Crystal; Space group; Method; Result
W3Al4; I4/mmm; DFT (r2SCAN); "reflectance (450 nm) 45 %; reflectance (550 nm) 38 %; reflectance (633 nm) 41 %; reflectance (650 nm) 40 %"
C14H14F2N2NiO10S2; P-1; r²SCAN+rVV10; "electrons per atom (filled shells, N 2p) 3.8; band centre from the valence band top (filled shells, N 2p) -3.92 eV; electrons per atom (filled shells, H 1s) 0.5; band centre from the valence band top (filled shells, H 1s) -6.90 eV; electrons per atom (filled shells, Ni 3d) 8.3; band centre from the valence band top (filled shells, Ni 3d) -1.24 eV"
Hf6In2S; Fm-3m; DFT (r2SCAN); "gap slope with pressure -3.9 meV/GPa; calculated gap slope with log volume 0.44 eV; calculated least direct gap slope with log volume 0.41 eV; hydrostatic bulk modulus 114 GPa"
HfPdHg2; P4/mmm; TPSS; density of states within about 0.2 eV of the Fermi level 0.807 states/eV per atom